Computed values

compound & symmetry & system & method & remark & result \\
\hline
HgIn$_4$As$_4$Se & R3m & temperature: 300, grain: 20, mass of: Hg, mass: 114.8 & Boltzmann equation in r2SCAN+rVV10, with Hg's mass set to 114.8 & without scattering by electrons & mean lattice thermal conductivity at 300 K by the Boltzmann equation in r2SCAN, with one element's mass changed 3.05 W/(m K); lattice thermal conductivity in its best direction at 300 K by the Boltzmann equation in r2SCAN, with one element's mass changed 3.75 W/(m K); lattice thermal conductivity in its worst direction at 300 K by the Boltzmann equation in r2SCAN, with one element's mass changed 1.63 W/(m K); ratio of the best direction's lattice thermal conductivity to the worst's at 300 K by the Boltzmann equation in r2SCAN, with one element's mass changed 2.30; mean lattice thermal conductivity with one isotope of each element at 300 K by the Boltzmann equation in r2SCAN, with one element's mass changed 3.05 W/(m K); lattice thermal conductivity along a at 300 K by the Boltzmann equation in r2SCAN, with one element's mass changed 3.75 W/(m K) \\
BaCa$_5$O$_6$ & C2/m & temperature: 300, mass of: Ba, mass: 87.6 & Boltzmann equation in r2SCAN, with Ba's mass set to 87.6 & - & mean lattice thermal conductivity at 300 K by the Boltzmann equation in r2SCAN, with one element's mass changed 3.21 W/(m K); lattice thermal conductivity in its best direction at 300 K by the Boltzmann equation in r2SCAN, with one element's mass changed 3.69 W/(m K); lattice thermal conductivity in its worst direction at 300 K by the Boltzmann equation in r2SCAN, with one element's mass changed 2.65 W/(m K); ratio of the best direction's lattice thermal conductivity to the worst's at 300 K by the Boltzmann equation in r2SCAN, with one element's mass changed 1.39; mean lattice thermal conductivity with one isotope of each element at 300 K by the Boltzmann equation in r2SCAN, with one element's mass changed 3.22 W/(m K); mean width of the phonons, as a share of their frequency, at 300 K by the Boltzmann equation in r2SCAN, with one element's mass changed 3.44 % \\